DFT results

When CdIn₄As₄Se (R3m) (at 600 kelvin) is calculated with r²SCAN+rVV10, the lattice thermal conductivity is 4.0 W/(m K), the isotopically pure lattice thermal conductivity is 4.0 W/(m K), the lattice thermal conductivity in 100 nm grains is 2.3 W/(m K), the lattice thermal diffusivity is 2.8 mm²/s, the isochoric heat capacity is 1.45 MJ/(m³ K) and the heat capacity weighted anharmonic linewidth percent of frequency is 3.2. When alpha-strontium pyrovanadate is calculated with r2SCAN, the mean electron effective mass is 11.00 electron masses. We ran r²SCAN+rVV10 with HSE06 band edges on Fm3̄m LiCl (100) with a Fd3̄m C (100) overlayer and found that its valence offset (film less substrate) is 1.54 eV and its conduction offset (film less substrate) is -1.05 eV. When Sn₂S₃Se (P1̄) (ε_biax = -0.8% in the (100) plane) is calculated with r²SCAN+D3(BJ), the longest distance from Se to its first shell of neighbours is 2.677 Å and the strain normal to the (100) plane is 0.566 %. When BaIrIn₂ (Cmcm) is calculated with r2SCAN, the resistivity times mean free path along worst axis is 36.2 ×10⁻¹⁶ Ω m². When TiSe₂ (titanium diselenide) (R3̄m) is calculated with r²SCAN+rVV10, the resistivity times mean free path along worst axis is 279 ×10⁻¹⁶ Ω m². When negative charge carriers (e⁻) in BaTa₂O₃(AsO₄)₂ (R3̄m) is calculated with r²SCAN with spin–orbit coupling, the Seebeck coefficient at 600 K (doping 1e+18 per cm³) is -581 μV/K, the Seebeck coefficient at 600 K (doping 1e+19 per cm³) is -383 μV/K, the Seebeck coefficient at 600 K (doping 1e+20 per cm³) is -190 μV/K and the Seebeck coefficient at 600 K (doping 1e+21 per cm³) is -94 μV/K. When SrTiPt2Ga (I-4m2) (-1.5% biaxial strain in the (001) plane) is calculated with r2SCAN, the lowest optical phonon at the zone centre (negative if imaginary) is 94.68 cm⁻¹.